Simulation summary

Within r²SCAN+U, CoSbAsO$_{6}$ in P$\bar{3}$1c, No. 163 (temp. 300 K) is found to have a lattice thermal conductivity within one 100 nm grain (a) of 8.4 W/(m K), a lattice thermal conductivity within one 100 nm grain (b) of 8.4 W/(m K) and a lattice thermal conductivity within one 100 nm grain (c) of 4.9 W/(m K).

calcium zinc hafnium sulfide (Ca$_{2}$ZnHfS$_{5}$) in Cmc2$_{1}$, No. 36 (temp. 300 K) was studied in r2SCAN, where its lattice thermal conductivity within one 100 nm grain (a) equals 2.3 W/(m K), its lattice thermal conductivity within one 100 nm grain (b) equals 0.76 W/(m K) and its lattice thermal conductivity within one 100 nm grain (c) equals 0.66 W/(m K).

wadeite-type SnRb$_{2}$Si$_{3}$O$_{9}$ (temp. 600 K) was studied in r2SCAN, where its lattice thermal conductivity within one 100 nm grain (a) equals 1.3 W/(m K), its lattice thermal conductivity within one 100 nm grain (b) equals 1.3 W/(m K) and its lattice thermal conductivity within one 100 nm grain (c) equals 1.6 W/(m K).

strontium silver fluoride (SrAgF$_{4}$) in C2/m, No. 12 (temp. 300 K) was studied in r2SCAN, where its lattice thermal conductivity within one 100 nm grain (a) equals 2.2 W/(m K), its lattice thermal conductivity within one 100 nm grain (b) equals 2.2 W/(m K) and its lattice thermal conductivity within one 100 nm grain (c) equals 2.5 W/(m K).

Within r²SCAN+rVV10, barium calcium zinc phosphide (BaCaZnP$_{2}$) in Cmc2$_{1}$, No. 36 (temp. 300 K) is found to have a lattice thermal conductivity within one 100 nm grain (a) of 3.1 W/(m K), a lattice thermal conductivity within one 100 nm grain (b) of 0.95 W/(m K) and a lattice thermal conductivity within one 100 nm grain (c) of 1.4 W/(m K).

Within r2SCAN, gold phosphide (AuP) in Imma, No. 74 (temp. 600 K) is found to have a lattice thermal conductivity within one 100 nm grain (a) of 4.4 W/(m K), a lattice thermal conductivity within one 100 nm grain (b) of 5.8 W/(m K) and a lattice thermal conductivity within one 100 nm grain (c) of 1.9 W/(m K).

Within r²SCAN+rVV10, barium yttrium copper selenide (BaYCuSe$_{3}$) in Cmcm, No. 63 (temp. 300 K) is found to have a lattice thermal conductivity within one 100 nm grain (a) of 2.5 W/(m K), a lattice thermal conductivity within one 100 nm grain (b) of 1.0 W/(m K) and a lattice thermal conductivity within one 100 nm grain (c) of 1.6 W/(m K).

paramontroseite vanadium dioxide (temp. 600 K) was studied in r²SCAN+U, where its lattice thermal conductivity within one 100 nm grain (a) equals 4.0 W/(m K), its lattice thermal conductivity within one 100 nm grain (b) equals 7.0 W/(m K) and its lattice thermal conductivity within one 100 nm grain (c) equals 2.5 W/(m K).

Within r2SCAN, calcium niobium fluoride (CaNbF$_{7}$) in P2$_{1}$/m, No. 11 (temp. 300 K) is found to have a lattice thermal conductivity within one 100 nm grain (a) of 1.2 W/(m K), a lattice thermal conductivity within one 100 nm grain (b) of 1.1 W/(m K) and a lattice thermal conductivity within one 100 nm grain (c) of 1.2 W/(m K).

Within r2SCAN, CdGa4P4S in R3m (at 600 K) is found to have a lattice thermal conductivity within one 100 nm grain (a) of 7.6 W/(m K), a lattice thermal conductivity within one 100 nm grain (b) of 7.6 W/(m K) and a lattice thermal conductivity within one 100 nm grain (c) of 1.9 W/(m K).

Within r2SCAN, yttrium oxysulfate in C2/c, No. 15 (temp. 300 K) is found to have a lattice thermal conductivity within one 100 nm grain (a) of 2.5 W/(m K), a lattice thermal conductivity within one 100 nm grain (b) of 4.5 W/(m K) and a lattice thermal conductivity within one 100 nm grain (c) of 4.0 W/(m K).

Within r²SCAN+U, VMn$_{2}$SbO$_{6}$ in P2$_{1}$/c, No. 14 (temp. 300 K) is found to have a lattice thermal conductivity within one 100 nm grain (a) of 3.6 W/(m K), a lattice thermal conductivity within one 100 nm grain (b) of 3.7 W/(m K) and a lattice thermal conductivity within one 100 nm grain (c) of 3.2 W/(m K).